According to r2SCAN+rVV10, ZrVS3Se in Pm has a D(E) averaged from about 0.2 eV below to about 0.2 eV above E_F of 0.328 states/eV per atom, a spin polarisation near the Fermi level of 79.57 % and a largest atomic spin magnetic moment of 1.318 Bohr magnetons. According to DFT-r2SCAN, Y2Sn5 in Pmmn (remark: metallic, and in good metals electrons carry most of the heat) has an electronic part of the thermal conductivity at 300 K derived from the electrical resistivity via the W–F law of 29 W/(m·K), a ratio of bulk to shear moduli (K/G) of 1.61, a longitudinal wave velocity of 4.07 km s⁻¹, a transverse elastic wave velocity v_t of 2.37 km s⁻¹, an average elastic wave velocity v_m of 2.63 km s⁻¹, a θ_D of 262 K and a κ_ph,min of 0.55 W/(m·K). According to r2SCAN+U+rVV10, Ba2TiOF6 in Cc has a calculated band gap of 4.5 eV. According to r2SCAN+D4, a Nb2PtTe6(40-3) slab in C2/m has a γ_surf of 0.2 J/m^2.